Simulation summary

## VO in P-62m
SevenNet-l3i5 (machine-learned potential) results
remark: doubtful: it relaxed to a cell whose proportions differ from the given one's by over 8%
cell volume: 69.84 Å³
number of formula units Z: 3

## Al4SiC4 in Pnma
r2SCAN+rVV10 results
cell volume (Z = 4): 401.0 Å³

## ScSbSeTe2 in C2/m
rVV10 results
cell volume (Z = 4): 617.9 Å³

## Hf3Ir in I-42m
DFT (PBEsol) results
cell volume: 626.9 Å³
number of formula units Z: 8

## Rh
rev-vdW-DF2 results
cell volume (4 atoms): 55.92 Å³
volume per atom: 13.98 Å³

## PbSnSTe in P2_1/m
DFT (PBEsol) results
cell volume (8 atoms): 225.8 Å³

## Ca2Zn5O7 in R3m
rigid-ion Morse (force field) results
cell volume (hexagonal axes): 562.3 Å³
number of formula units Z: 3

## Ge5Si2C in P3m1
GFN1-xTB (tight binding) results
cell volume (Z = 1): 167.3 Å³

## Mg2ZnO3 in C2/m
DFT (PBE) results
cell volume: 234.9 Å³
number of atoms in the cell: 24

## Nb6Pd7 in R-3m
r2SCAN+rVV10 results
cell volume (hexagonal axes): 632.2 Å³
number of formula units Z: 3

## Rb3Y3HfS8 in R-3m
r2SCAN+rVV10 results
cell volume (hexagonal axes, 45 atoms): 1251 Å³
volume per atom: 27.80 Å³

## TiFeSn in Pnma
r2SCAN meta-GGA results
cell volume: 201.0 Å³
number of atoms in the cell: 12
volume per atom: 16.75 Å³